Crystal; Space group; Theory; Result
CsRbK2I4; P2/m; r²SCAN; "volume of the conventional unit cell 396.6 Å³; number of formula units Z 1"
Bi2 F1 Lu1 O4; C2/m; PBEsol; "cell volume 226.5 Å³; number of formula units Z 2"
AlWF6; C2/m; r²SCAN+U; "unit-cell volume (Z = 2) 200.5 Å³; volume per atom 12.53 Å³"
rock-salt SrSe; -; SevenNet-l3i5+D3(BJ) (machine-learned potential); volume of the unit cell (Z = 4) 240.5 Å³
P3 S2 Sb1 Sc6; C2/m; r²SCAN; "unit cell volume 469.2 Å³; number of formula units Z 2; volume per atom 19.55 Å³"
ordered In0.5Al0.5P; P-4m2; PET-OMAD-S (machine-learned potential); "volume of the conventional unit cell 91.05 Å³; number of atoms in the cell 4"
Lu2 O6 W1; P2_12_12_1; r²SCAN; cell volume V (36 atoms) 447.8 Å³
ZnBe5N4; R3m; r²SCAN; volume of the unit cell (hexagonal axes, Z = 3) 223.8 Å³
ordered CaGa1.5Al0.5; Cm; r²SCAN+D3(BJ); unit cell volume (12 atoms) 250.0 Å³
Bi1 Cu3 S4; P-43m; SOGGA; "unit-cell volume (8 atoms) 155.7 Å³; volume per atom 19.46 Å³"
Nb1 Ru2 Ti1; Fm-3m; PET-OMAD-S (machine-learned potential); "unit cell volume 237.5 Å³; number of atoms in the cell 16"
B1 Br2 O3 Rb1 Zn2; R32; AM05; unit cell volume (hexagonal axes, 27 atoms) 637.8 Å³
Cu2 Ir2 Ni1; C2/m; HSE03; unit cell volume (Z = 2) 130.2 Å³
TiTaAgC; R3m; TM; "cell volume (hexagonal axes) 172.1 Å³; number of atoms in the cell 12"
double perovskite Sr2CaUO6; -; r²SCAN; "cell volume V 305.0 Å³; number of atoms in the cell 20"
η-AuSn4; Ccce; HSE06; "unit cell volume 507.3 Å³; number of atoms in the cell 20"
BaCa4Si2N6; C2/c; r²SCAN; conventional cell volume (52 atoms) 788.3 Å³
Na3YCu2Se4; Pmma; HSE06; unit cell volume (20 atoms) 429.2 Å³
B1 Nb1 Ta1; Cmcm; r²SCAN+rVV10; "cell volume 163.1 Å³; number of atoms in the cell 12"
Ni2 Si1; C2/m; r²SCAN; "conventional cell volume (36 atoms) 384.1 Å³; volume per atom 10.67 Å³"
Ge3 La2 Ni3 Pd1 Zn3; P3m1; PET-OMat-S (machine-learned potential); "cell volume (Z = 1) 207.6 Å³; volume per atom 17.30 Å³"
Fe2 Si3 Sn1; I4mm; PBEsol; "conventional cell volume 164.9 Å³; number of formula units Z 2"
O2 Si1; C222_1; PBE; "volume of the unit cell 377.3 Å³; number of atoms in the cell 24"
Ba1 Gd2 O5 Pd1; P4/mbm; r²SCAN; "volume of the conventional unit cell (18 atoms) 256.9 Å³; volume per atom 14.27 Å³"